{"formula": "In4Se3S", "sg": "P63mc", "case": "S 2p level, reference: 2H-TaS2, in space group 194", "xc": "DFT (r2SCAN)", "binding energy below the valence band edge [eV]": 161.45, "core-level shift [eV]": 0.64, "initial-state CLS [eV]": 0.31, "final-state screening contribution to the chemical shift [eV]": 0.33}
{"formula": "Ga3BN4", "sg": "Cm", "case": "Ga 2p3/2 level", "xc": "hybrid DFT (HSE06)", "binding energy below the valence band edge [eV]": 1112.62}
{"formula": "Zn2SiO4", "sg": "I-42d", "case": "O 1s core level, reference: IrO2, in space group 136", "xc": "DFT (r2SCAN)", "binding energy below the valence band edge [eV]": 529.04, "core-level shift [eV]": -0.96, "initial-state CLS [eV]": -3.31, "final-state screening contribution to the chemical shift [eV]": 2.35}
{"formula": "Pt2Sc2O7", "sg": "Fd-3m", "case": "Pt 4f core level, reference: platinum, in space group 225", "xc": "DFT (r2SCAN)", "binding energy below the valence band edge [eV]": 73.30, "core-level shift [eV]": 2.23, "initial-state CLS [eV]": 0.71, "final-state screening contribution to the chemical shift [eV]": 1.51}
{"formula": "α-molybdic anhydride", "case": "O 1s level, reference: IrO2, in space group 136", "xc": "DFT (r2SCAN)", "binding energy below the valence band edge [eV]": 528.33, "core-level shift [eV]": -1.67, "initial-state CLS [eV]": -2.71, "final-state screening contribution to the chemical shift [eV]": 1.04}
{"formula": "h-yttrium indate", "case": "Y 3d5/2 level", "xc": "hybrid DFT (HSE06)", "binding energy below the valence band edge [eV]": 153.16}
{"formula": "Ga4SrO7", "sg": "C2/c", "case": "O 1s level, reference: IrO2, in space group 136", "xc": "DFT (r2SCAN)", "binding energy below the valence band edge [eV]": 528.78, "core-level shift [eV]": -1.22, "initial-state CLS [eV]": -3.30, "final-state screening contribution to the chemical shift [eV]": 2.08}
{"formula": "chalcopyrite zinc tin antimonide", "case": "Zn 2p level, reference: zinc, in space group 194", "xc": "DFT (r2SCAN)", "binding energy below the valence band edge [eV]": 1021.79, "core-level shift [eV]": -0.01, "initial-state CLS [eV]": -0.46, "final-state screening contribution to the chemical shift [eV]": 0.45}
{"formula": "cadmium silicon diphosphide (CdSiP2)", "sg": "I-42d", "case": "Si 2p3/2 level", "xc": "hybrid DFT (HSE06)", "binding energy below the valence band edge [eV]": 99.67}
{"formula": "CdZn4Te4Se", "sg": "Imm2", "case": "Se 3d core level, reference: 2H-NbSe2, in space group 194", "xc": "DFT (r2SCAN)", "binding energy below the valence band edge [eV]": 53.70, "core-level shift [eV]": 0.60, "initial-state CLS [eV]": -0.02, "final-state screening contribution to the chemical shift [eV]": 0.62}
{"formula": "scheelite-type strontium molybdate(VI)", "case": "Mo 3d level, reference: molybdenum, in space group 229", "xc": "DFT (r2SCAN)", "binding energy below the valence band edge [eV]": 229.66, "core-level shift [eV]": 1.76, "initial-state CLS [eV]": -0.37, "final-state screening contribution to the chemical shift [eV]": 2.13}
{"formula": "strontium pyroniobate (Sr2Nb2O7)", "sg": "Cmcm", "case": "O 1s level, reference: IrO2, in space group 136", "xc": "DFT (r2SCAN)", "binding energy below the valence band edge [eV]": 527.89, "core-level shift [eV]": -2.11, "initial-state CLS [eV]": -3.41, "final-state screening contribution to the chemical shift [eV]": 1.30}
{"formula": "MgSmRbS3", "sg": "P21/m", "case": "Mg 2p level, reference: magnesium, in space group 194", "xc": "DFT (r2SCAN)", "binding energy below the valence band edge [eV]": 49.11, "core-level shift [eV]": -0.39, "initial-state CLS [eV]": -1.94, "final-state screening contribution to the chemical shift [eV]": 1.55}
{"formula": "SrNb2O6", "sg": "C2/m", "case": "O 1s core level", "xc": "hybrid DFT (HSE06)", "binding energy below the valence band edge [eV]": 526.25}
{"formula": "NiMg3O4", "sg": "Pm-3m", "case": "O 1s level", "xc": "hybrid DFT (HSE06)", "binding energy below the valence band edge [eV]": 527.05}
{"formula": "zirconium oxide sulfide (ZrOS)", "sg": "P213", "case": "Zr 3d level, reference: zirconium, in space group 194", "xc": "DFT (r2SCAN)", "binding energy below the valence band edge [eV]": 180.29, "core-level shift [eV]": 1.49, "initial-state CLS [eV]": 0.09, "final-state screening contribution to the chemical shift [eV]": 1.40}
{"formula": "Zr3N4", "sg": "Pnma", "case": "N 1s core level", "xc": "hybrid DFT (HSE06)", "binding energy below the valence band edge [eV]": 394.24}
{"formula": "yttrium orthoscandate (YScO3)", "sg": "Imma", "case": "O 1s level", "xc": "hybrid DFT (HSE06)", "binding energy below the valence band edge [eV]": 526.55}
{"formula": "PtSeS", "sg": "P3m1", "case": "S 2p3/2 level", "xc": "hybrid DFT (HSE06)", "binding energy below the valence band edge [eV]": 161.55}
{"formula": "yttrium thiophosphate (YPS4)", "sg": "I41/acd", "case": "Y 3d5/2 level", "xc": "hybrid DFT (HSE06)", "binding energy below the valence band edge [eV]": 155.53}
{"formula": "Ni5Ba6O15", "sg": "R32", "case": "Ba 3d level, reference: barium, in space group 229", "xc": "DFT (r2SCAN)", "binding energy below the valence band edge [eV]": 778.80, "core-level shift [eV]": -1.70, "initial-state CLS [eV]": -3.32, "final-state screening contribution to the chemical shift [eV]": 1.62}
{"formula": "Bi2GeO5", "sg": "Cmc21", "case": "Bi 4f level, reference: bismuth, in space group 166", "xc": "DFT (r2SCAN)", "binding energy below the valence band edge [eV]": 157.09, "core-level shift [eV]": 0.09, "initial-state CLS [eV]": -1.26, "final-state screening contribution to the chemical shift [eV]": 1.35}
{"formula": "Zr3SiO8", "sg": "I-42m", "case": "Si 2p level, reference: silicon, in space group 227", "xc": "DFT (r2SCAN)", "binding energy below the valence band edge [eV]": 99.43, "core-level shift [eV]": 0.64, "initial-state CLS [eV]": -1.13, "final-state screening contribution to the chemical shift [eV]": 1.77}
{"formula": "wolframite-type ScTaO4", "sg": "P2/c", "case": "Ta 4f core level, reference: tantalum, in space group 229", "xc": "DFT (r2SCAN)", "binding energy below the valence band edge [eV]": 23.35, "core-level shift [eV]": 1.75, "initial-state CLS [eV]": -0.16, "final-state screening contribution to the chemical shift [eV]": 1.91}